{"compound": "C12H16F6N2O4V2", "space_group": "P-1", "method": "r2SCAN+rVV10 shifted to the HSE06 gap", "n(589 nm) at 23° from the a axis": 1.52, "refractive index at 589 nm for light polarized at 10° to b": 1.75, "refractive index at 589 nm at 46° to the c axis": 1.99}
{"compound": "GaSrAsO", "space_group": "P63mc", "method": "r2SCAN shifted to the HSE06 gap", "ordinary-ray index of refraction at a wavelength of 589 nm": 3.30, "n (E ∥ c, λ = 589 nm)": 2.35}
{"compound": "Ruddlesden–Popper SnCs2I2Cl2", "method": "r2SCAN+rVV10 shifted to the HSE06 gap", "ordinary-ray index of refraction at a wavelength of 589 nm": 2.60, "n (E ∥ c, λ = 589 nm)": 2.22}
{"compound": "Ag2AlAsS4", "space_group": "P1", "method": "r2SCAN shifted to the HSE06 gap", "refractive index (589 nm, nearly ⊥ bc plane)": 2.68, "refractive index at 589 nm at 36° to the c axis": 2.82, "refractive index at 589 nm for light polarized at 53° to b": 2.87}
{"compound": "BiLa3Se6", "space_group": "Cmc21", "method": "r2SCAN+rVV10 shifted to the HSE06 gap", "refractive index n along [100] at λ = 589 nm": 3.02, "refractive index n along [010] at λ = 589 nm": 3.46, "n (E ∥ c, λ = 589 nm)": 3.46}
{"compound": "CeSrO2I", "space_group": "Cmcm", "method": "r2SCAN+U shifted to the HSE06 gap", "refractive index n along [100] at λ = 589 nm": 2.00, "refractive index n along [010] at λ = 589 nm": 1.93, "n (E ∥ c, λ = 589 nm)": 2.02}
{"compound": "CuRb4CsO2Se", "space_group": "P4/mmm", "method": "r2SCAN+rVV10 shifted to the HSE06 gap", "ordinary-ray index of refraction at a wavelength of 589 nm": 1.84, "n (E ∥ c, λ = 589 nm)": 1.89}
{"compound": "Sn3O4", "space_group": "P21/c", "method": "r2SCAN+rVV10 shifted to the HSE06 gap", "n(589 nm) at 19° from the a axis": 2.40, "refractive index at 589 nm at 15° to the c axis": 2.59, "refractive index n along [010] at λ = 589 nm": 2.60}
{"compound": "Li3N2H16B3", "space_group": "P21", "method": "r2SCAN shifted to the HSE06 gap", "refractive index n along [010] at λ = 589 nm": 1.55, "n(589 nm) at 27° from the a axis": 1.56, "refractive index at 589 nm at 24° to the c axis": 1.57}
{"compound": "FeCoRbF6", "space_group": "P-1", "method": "r2SCAN+U shifted to the HSE06 gap", "refractive index at 589 nm for light polarized at 59° to b": 1.52, "n(589 nm) at 11° from the a axis": 1.54, "refractive index at 589 nm for light polarized at 41° to b": 1.54}
{"compound": "Bi2OF4", "space_group": "C2/c", "method": "r2SCAN shifted to the HSE06 gap", "refractive index n along [010] at λ = 589 nm": 1.98, "n(589 nm) at 3° from the a axis": 1.98, "principal refractive index at 589 nm (axis nearly normal to the ab plane)": 2.01}
{"compound": "PdRbCsI4", "space_group": "Pmmm", "method": "r2SCAN+rVV10 shifted to the HSE06 gap", "refractive index n along [100] at λ = 589 nm": 1.75, "refractive index n along [010] at λ = 589 nm": 2.23, "n (E ∥ c, λ = 589 nm)": 2.18}
{"compound": "NiP3O9", "space_group": "Pccn", "method": "r2SCAN+U shifted to the HSE06 gap", "refractive index n along [100] at λ = 589 nm": 2.29, "refractive index n along [010] at λ = 589 nm": 2.75, "n (E ∥ c, λ = 589 nm)": 2.67}
{"compound": "CuAlO5As", "space_group": "P21/c", "method": "r2SCAN shifted to the HSE06 gap", "refractive index at 589 nm at 38° to the c axis": 1.64, "n(589 nm) at 49° from the a axis": 1.72, "refractive index n along [010] at λ = 589 nm": 1.75, "measured": "refractive index = 1.722 (at 589 nm, greatest principal value)"}
{"compound": "MnMgSi2O6", "space_group": "C2/c", "method": "r2SCAN+U shifted to the HSE06 gap", "n(589 nm) at 28° from the a axis": 1.66, "refractive index n along [010] at λ = 589 nm": 1.67, "refractive index at 589 nm at 50° to the c axis": 1.67, "measured": "MnMgSi2O6 (kanoite, P21/c): refractive index = 1.715 (at 589 nm, least principal value, natural, Mn1.02Mg0.88Fe0.10)"}
{"compound": "Cs2Co(SO4)2·6H2O", "space_group": "P21/c", "method": "r2SCAN+U shifted to the HSE06 gap", "n(589 nm) at 29° from the a axis": 1.53, "refractive index n along [010] at λ = 589 nm": 1.54, "refractive index at 589 nm at 12° to the c axis": 1.54, "measured": "refractive index = 1.5057 (at 589 nm, least principal value, 298 K)"}
{"compound": "KAgRe2O8", "space_group": "C2/m", "method": "r2SCAN shifted to the HSE06 gap", "principal refractive index at 589 nm (axis nearly normal to the ab plane)": 1.90, "refractive index n along [010] at λ = 589 nm": 1.99, "n(589 nm) at 4° from the a axis": 2.00}
{"compound": "LiNiPdF6", "space_group": "P42nm", "method": "r2SCAN+U shifted to the HSE06 gap", "ordinary-ray index of refraction at a wavelength of 589 nm": 1.79, "n (E ∥ c, λ = 589 nm)": 1.81}
{"compound": "UCa5N4", "space_group": "C2/m", "method": "r2SCAN shifted to the HSE06 gap", "refractive index at 589 nm for light polarized at 17° to b": 2.19, "n(589 nm) at 32° from the a axis": 2.39, "refractive index at 589 nm at 41° to the c axis": 3.03}
{"compound": "CrSr3N4", "space_group": "Pbca", "method": "r2SCAN shifted to the HSE06 gap", "refractive index n along [100] at λ = 589 nm": 2.59, "refractive index n along [010] at λ = 589 nm": 2.61, "n (E ∥ c, λ = 589 nm)": 2.64}
{"compound": "C9H14BrNO", "space_group": "Cc", "method": "r2SCAN+rVV10 shifted to the HSE06 gap", "refractive index at 589 nm at 17° to the c axis": 1.68, "n(589 nm) at 23° from the a axis": 1.74, "refractive index n along [010] at λ = 589 nm": 1.84}
{"compound": "AgH3F6", "space_group": "P-1", "method": "r2SCAN+rVV10 shifted to the HSE06 gap", "refractive index at 589 nm at 11° to the c axis": 1.63, "n(589 nm) at 39° from the a axis": 1.94, "refractive index at 589 nm for light polarized at 29° to b": 2.28}
{"compound": "C17H15ClO2", "space_group": "P21", "method": "r2SCAN+rVV10 shifted to the HSE06 gap", "n(589 nm) at 7° from the a axis": 1.68, "refractive index n along [010] at λ = 589 nm": 1.87, "principal refractive index at 589 nm (axis nearly normal to the ab plane)": 2.66}
{"compound": "SnCrAsO6", "space_group": "P42nm", "method": "r2SCAN+U shifted to the HSE06 gap", "ordinary-ray index of refraction at a wavelength of 589 nm": 2.03, "n (E ∥ c, λ = 589 nm)": 2.15}
{"compound": "MnCuCs2S4", "space_group": "Fddd", "method": "r2SCAN+rVV10 shifted to the HSE06 gap", "refractive index n along [100] at λ = 589 nm": 1.83, "refractive index n along [010] at λ = 589 nm": 2.26, "n (E ∥ c, λ = 589 nm)": 2.38}
{"compound": "RbLaNb2O7", "space_group": "Imma", "method": "r2SCAN shifted to the HSE06 gap", "refractive index n along [100] at λ = 589 nm": 2.05, "refractive index n along [010] at λ = 589 nm": 2.08, "n (E ∥ c, λ = 589 nm)": 2.07}
{"compound": "AgNa4F5", "space_group": "Immm", "method": "r2SCAN shifted to the HSE06 gap", "refractive index n along [100] at λ = 589 nm": 1.45, "refractive index n along [010] at λ = 589 nm": 1.47, "n (E ∥ c, λ = 589 nm)": 1.44}
{"compound": "K2Na2P2S6", "space_group": "C2/m", "method": "r2SCAN+rVV10 shifted to the HSE06 gap", "index of refraction at 589 nm for light polarized perpendicular to the ab-plane": 1.95, "refractive index n along [100] at λ = 589 nm": 2.07, "refractive index n along [010] at λ = 589 nm": 2.09}
{"compound": "TcOF4", "space_group": "P63/m", "method": "r2SCAN+rVV10 shifted to the HSE06 gap", "ordinary-ray index of refraction at a wavelength of 589 nm": 1.77, "n (E ∥ c, λ = 589 nm)": 1.71}
{"compound": "SnSc3Cs3S8", "space_group": "R-3m", "method": "r2SCAN+rVV10 shifted to the HSE06 gap", "ordinary-ray index of refraction at a wavelength of 589 nm": 2.50, "n (E ∥ c, λ = 589 nm)": 2.31}
{"compound": "rubidium fluorosilicate (Rb2SiF6)", "space_group": "P63mc", "method": "r2SCAN shifted to the HSE06 gap", "ordinary-ray index of refraction at a wavelength of 589 nm": 1.41, "n (E ∥ c, λ = 589 nm)": 1.40, "measured": "Rb2SiF6 (Fm-3m): refractive index = 1.3534 (at 589 nm)"}
{"compound": "SrNdCuSe3", "space_group": "Cmcm", "method": "r2SCAN+rVV10 shifted to the HSE06 gap", "refractive index n along [100] at λ = 589 nm": 2.89, "refractive index n along [010] at λ = 589 nm": 2.80, "n (E ∥ c, λ = 589 nm)": 2.87}